{"compound": "Na2ZnSiTe4", "space_group": "I-42m, tetragonal", "system": "temperature: 300", "method": "Boltzmann equation in PBEsol", "mean lattice thermal conductivity at 300 K by the Boltzmann equation in PBEsol [W/(m K)]": 0.70, "lattice thermal conductivity in its worst direction at 300 K by the Boltzmann equation in PBEsol [W/(m K)]": 0.46, "ratio of the best direction's lattice thermal conductivity to the worst's at 300 K by the Boltzmann equation in PBEsol": 2.64, "mean width of the phonons, as a share of their frequency, at 300 K by the Boltzmann equation in PBEsol [%]": 6.58, "share of the lattice thermal conductivity that is tunnelling between modes at 300 K by the Boltzmann equation in PBEsol [%]": 16.96}
{"compound": "HfNi2Si2 contact to AlN(10-10)", "method": "r2SCAN meta-GGA", "interface energy [J/m²]": 2.14}
{"compound": "hafnium titanium nitride (HfTi5N4)", "space_group": "C2/m, monoclinic", "method": "r2SCAN meta-GGA", "mean Bader charge (Hf) [e]": 2.06, "mean Bader charge (Ti) [e]": 1.15, "mean Bader charge (N) [e]": -1.95}
{"compound": "CoNi3S4", "space_group": "P-43m", "method": "PET-OMat-S (machine-learned potential)", "bulk modulus [GPa]": 42}
{"compound": "KLiSi2O5", "space_group": "P21", "system": "at 300 K", "method": "r2SCAN meta-GGA", "lattice thermal conductivity within one 100 nm grain (a) [W/(m K)]": 1.2, "lattice thermal conductivity within one 100 nm grain (b) [W/(m K)]": 3.1, "lattice thermal conductivity within one 100 nm grain (c) [W/(m K)]": 2.5}
{"compound": "hexagonal FeSn", "system": "double counting: fixed, bands: pbesol, kelvin: 600", "method": "PBEsol+DMFT at 600 K with a fixed double counting", "magnetic ions' share of the states at the poorer edge of the gap by DMFT, taken as 0 if there is no gap or a wide band sets it [%]": 0.00, "mean lasting moment of the Fe atoms by DMFT [μB]": 1.60}
{"compound": "lanthanum tungsten nitride (La3WN5)", "space_group": "I4/mcm, tetragonal", "method": "r2SCAN shifted to the HSE06 gap", "refractive index at 589 nm (across c)": 3.07, "refractive index at 589 nm (along c)": 3.20}
{"compound": "manganese gold oxide (MnAuO3)", "space_group": "P21/m, monoclinic", "method": "r2SCAN+U", "mean on site force constant (Mn) [N/m]": 308, "mean on site force constant (Au) [N/m]": 494, "mean on site force constant (O) [N/m]": 248}
{"compound": "NbIn intermetallic", "space_group": "I4/mmm, tetragonal", "method": "r2SCAN+rVV10", "formation energy [eV/atom]": -0.05}
{"compound": "manganese platinum arsenide (Mn2Pt9As)", "space_group": "P4/mmm, tetragonal", "method": "r2SCAN + SOC", "orbital moments (spins along c, As) [μB]": 0.002}
{"compound": "lutetium palladium antimonide (Lu5Pd2Sb)", "space_group": "I4/mcm, tetragonal", "method": "r2SCAN meta-GGA", "bulk modulus [GPa]": 78}
{"compound": "AgGaGeTe4", "space_group": "I-4, tetragonal", "method": "r2SCAN+rVV10", "band centre from the valence band top (filled shells, Ge 4s) [eV]": -9.39, "electrons per atom (filled shells, Ge 4p)": 2.5, "electrons per atom (filled shells, Te 5s)": 1.8, "band centre from the valence band top (filled shells, Te 5s) [eV]": -11.07, "electrons per atom (filled shells, Te 5p)": 4.3, "band centre from the valence band top (filled shells, Te 5p) [eV]": -2.57}
{"compound": "barium lanthanum oxide (Ba3La4O9)", "space_group": "R3, rhombohedral", "system": "Ca incorporated on the La sublattice", "method": "r2SCAN, against HSE06's band edges", "defect's donor level, below the conduction-band bottom [eV]": 3.64, "defect's deepest level, from the nearer band edge [eV]": 0.73, "dopant acceptor level above the valence-band top [eV]": 0.73}
{"compound": "calcium cadmium oxide (Ca2CdO3)", "space_group": "Cmcm, orthorhombic", "method": "r2SCAN meta-GGA", "calculated band gap [eV]": 2.16}
{"compound": "sodium strontium fluoride (Na2SrF4)", "space_group": "I41/amd, tetragonal", "method": "HSE06 hybrid DFT", "calculated band gap [eV]": 8.40}
{"compound": "SiHF3", "space_group": "Cmc21, orthorhombic", "system": "at 6 GPa", "method": "HSE06+BSE", "binding energy of the lowest direct exciton [eV]": 2.436, "energy of the lowest bright exciton [eV]": 7.934, "refractive index at 589 nm with excitons": 1.528}
{"compound": "Pd2HfIn", "space_group": "Fm-3m", "method": "revPBE+D3", "formation energy [eV/atom]": -0.70}
{"compound": "rock-salt KCl", "space_group": "Fm-3m, cubic", "method": "r2SCAN+rVV10, Reuss's bound at 300 K", "bulk modulus [GPa]": 18, "measured": "bulk modulus 17.35 GPa (NaCl structure, ultrasonic)"}
{"compound": "Ga0.5625Al0.4375N–Ga0.3125Al0.6875N heterointerface grown on AlN(0001)", "method": "HSE06 + SOC", "remark": "this method failed a lab check: barrier for holes", "hole barrier from the first layer into the second [eV]": 0.186}
{"compound": "Ba2SeTe", "space_group": "Pmmn", "system": "(100) surface, 11.9 Å film", "method": "SCAN", "surface electron affinity [eV]": 2.31}
{"compound": "Ti3Rh4Zn intermetallic", "space_group": "P4/mmm, tetragonal", "method": "r2SCAN meta-GGA", "states at the Fermi level [per eV per atom]": 0.84}
{"compound": "melt-quenched amorphous titanium-calcium-lanthanum-tungsten (58 at.% Ti, 24 at.% Ca, 12 at.% La and 6 at.% W)", "method": "r2SCAN meta-GGA", "remark": "a learned potential made the glass; the alloy has partly unmixed; this method failed its lab check", "total thermal conductivity at 300 K [W/(m K)]": 4.06, "electronic thermal conductivity at 300 K [W/(m K)]": 3.64, "vibrational thermal conductivity at 300 K [W/(m K)]": 0.42}
{"compound": "Sc3Cu2Ga2 intermetallic", "space_group": "Immm, orthorhombic", "method": "r2SCAN meta-GGA", "volume [Å³/atom]": 17.7}
{"compound": "barium strontium oxide (BaSr2O3)", "space_group": "Immm, orthorhombic", "system": "n-type carriers", "method": "r2SCAN + SOC", "Seebeck coefficient at 600 K (doping 1e+18 per cm³) [μV/K]": -602, "Seebeck coefficient at 600 K (doping 1e+19 per cm³) [μV/K]": -405, "Seebeck coefficient at 600 K (doping 1e+20 per cm³) [μV/K]": -217, "Seebeck coefficient at 600 K (doping 1e+21 per cm³) [μV/K]": -69}
{"compound": "WOBr4", "space_group": "I4", "method": "B3PW91", "calculated smallest direct gap [eV]": 2.137}
{"compound": "Au7Zn2 intermetallic", "space_group": "P-3m1, trigonal", "method": "r2SCAN meta-GGA", "reflectance (450 nm) [%]": 50, "reflectance (550 nm) [%]": 74, "reflectance (633 nm) [%]": 88, "reflectance (650 nm) [%]": 89}
{"compound": "Cu4AgAl5 intermetallic", "space_group": "P4/mmm, tetragonal", "system": "uniaxial [110] strain of -2.4%", "method": "r2SCAN meta-GGA", "density [g/cm³]": 6.023, "mean distance to the nearest neighbour [Å]": 2.597}
{"compound": "KLiThTe3", "space_group": "Cmcm", "method": "r2SCAN+rVV10", "quadrupole coupling size (Li) [MHz]": 0.031, "highest NQR line (Li) [MHz]": 0.016, "field gradient Vzz (Th) [×10²¹ V/m²]": 8.23, "field gradient's asymmetry (Th)": 0.93, "quadrupole coupling size (Th) [MHz]": 619, "highest NQR line (Th) [MHz]": 165}
{"compound": "La2Mg3Pt2Al intermetallic", "space_group": "Cm, monoclinic", "method": "r2SCAN meta-GGA", "interband ε2 (3 eV)": 10, "interband ε2 (5 eV)": 6.3}
{"compound": "LiSiC2", "space_group": "I41/a, tetragonal", "method": "r2SCAN meta-GGA", "formation energy [eV/atom]": 0.46}
{"compound": "orthorhombic PdSe2(001)/half-Heusler VFeSb(100)", "method": "r2SCAN+rVV10", "work of separation [J/m²]": 1.83, "shortest distance across [Å]": 2.37, "interface dipole [eV]": 0.84}
{"compound": "cesium oxide (Cs2O2)", "space_group": "Immm, orthorhombic", "system": "missing Cs atom", "method": "r2SCAN+rVV10 with HSE06 band edges", "remark": "further charges may be stable", "transition level above valence band (0/-1) [eV]": 1.28, "transition level below conduction band (0/-1) [eV]": 1.94}